* Y5SbS4 [Immm]: r2SCAN meta-GGA mean Bader basin volume (Y) 15.8 Å³, mean Bader basin volume (Sb) 37.3 Å³, mean Bader basin volume (S) 28.2 Å³